NaNiCl3 (R-3); HISS (remark: without LO-TO splitting); top zone-centre optical mode: 270 cm-1